Calculations on Rb3Ba2UO6 [C2/m] with r2SCAN+U yield an electron occupation of the 5f subshell per uranium atom of 2.6, a normalized first moment of the occupied U 5f projected density of states about the VBM of -1.41 eV, an electron occupation of the 2p subshell per oxygen atom of 5.0 and a normalized first moment of the occupied O 2p projected density of states about the VBM of -2.46 eV.